| compound | symmetry | case | functional | result |
|---|---|---|---|---|
| Cs$_2$CaU$_2$O$_7$ | I4/mmm | - | HSE | theoretical direct band gap 3.77 eV |
| SrCa2WN4 | Pmn21 | at 600 K | r²SCAN | phononic part of the thermal conductivity for heat flow along the crystallographic a axis 3.9 W m-1 K-1; b-direction phonon thermal conductivity k$_{ph}$ 2.5 W m-1 K-1; LTC along the c-axis 3.9 W m-1 K-1 |
| Sc2Br2Cl | C2/m | - | r²SCAN | formation energy from the elements -1.8 eV per atom |
| Sc$_3$S$_4$ | C2/m | - | r²SCAN | K$_0$ 70 GPa |
| CaCuAs | P6$_3$/mmc | - | r²SCAN | electron effective mass m$_n$* (density of states) 2.7 m_0; electron effective density of states (Nc) at room temperature 1.1e+20 per cm³; energy offset of the second conduction band from the first 0.01 eV; m$_h$ 0.19 m_0; hole density-of-states effective mass 0.37 m_0; valence band effective density of states N$_v$ at room temperature 5.6e+18 per cm³ |
| Sr6YSc(BO3)6 | R-3 | - | r²SCAN | centre of the most intense infrared absorption band 1195 cm⁻¹; intensity of the strongest IR band 7388 km/mol; total infrared absorption intensity 24876 km/mol; highest polar longitudinal optical phonon frequency 1355 cm⁻¹ |
| ZrPd$_3$Zn$_2$ | P-3m1 | - | r²SCAN | absorption cross section per unit volume of a small sphere in water from 400 to 700 nm 20 μm²/μm³; absorption cross section per unit volume of a small sphere in water from 700 to 1350 nm 6.4 μm²/μm³ |
| lead chromate oxide (Pb$_2$CrO$_5$) | C2/m | - | r²SCAN | Bader volume averaged over Pb sites 22.4 Å³; Bader volume averaged over Cr sites 7.2 Å³; Bader volume averaged over O sites 15.6 Å³ |
| gamma-gallium(II) selenide | - | - | r2SCAN+rVV10 | u$_{rms}$ of Ga along c at 298 K 0.118 angstrom; root mean square atomic displacement (Ga, ⊥ c, 298 K) 0.102 angstrom; u$_{rms}$ of Se along c at 298 K 0.118 angstrom; root mean square atomic displacement (Se, ⊥ c, 298 K) 0.096 angstrom |
| RaZnO$_2$ | P3$_1$21 | - | r²SCAN | electron effective mass m$_n$* (density of states) 0.31 m_0; electron effective density of states (Nc) at room temperature 4.3e+18 per cm³; energy offset of the second conduction band from the first 1.87 eV; m$_h$ 3.3 m_0; hole density-of-states effective mass 4.0 m_0; valence band effective density of states N$_v$ at room temperature 2e+20 per cm³ |
| ordered Cd$_{0.25}$Zn$_{0.75}$S | P-43m | neutral Cd monovacancy, Cd-rich | r²SCAN | change in net magnetic moment 0.0 μB |
| K$_2$RaAm$_2$O$_7$ | I4/mmm | - | r²SCAN | first-neighbor distance r(Am–O) 1.95 angstrom; first-neighbor distance r(K–O) 2.65 angstrom; first-neighbor distance r(Ra–O) 2.99 angstrom |
| Sc$_2$GaGe | P2$_1$/m | - | r²SCAN | absorption cross section per unit volume of a small sphere in water from 400 to 700 nm 14 μm²/μm³; absorption cross section per unit volume of a small sphere in water from 700 to 1350 nm 8.2 μm²/μm³ |
| CaAl$_2$O(BO$_3$)$_2$ | R-3c | F on the O site, on the 6a site, fractional coordinates 0, 0, 0.25 | r2SCAN with HSE06 band edges | ZPL for capture of a valence-band hole (initial charge state -1) 4.93 eV; lattice reorganization energy λ (h⁺ capture, initial q = -1) 1.77 eV; ⟨ħω⟩ (h⁺ capture, initial q = -1) 69 meV; Huang–Rhys factor (lower bound) for hole capture in the -1 charge state 25.6; classical hole capture barrier from the configuration coordinate diagram (initial charge -1) 1.42 eV; PL peak position for radiative hole capture by the -1 charge state 3.16 eV |
| Sr$_2$Ag$_3$Al$_4$Si | P-4m2 | - | r²SCAN | interband contribution to ε$_2$ at 3 eV 13; interband contribution to ε$_2$ at 5 eV 4.6 |
| triclinic Fe₂MgGdO₆ | No. 1 | - | r2SCAN+U | energy above the convex hull 92 meV atom⁻¹; density ρ 6.08 g/cm³ |